Calculated properties

MgCu2O4 [No. 227] / MACE-MPA-0 (machine-learned potential) / cell volume 597.6 Å³ / number of atoms in the cell 56 / volume per atom 10.67 Å³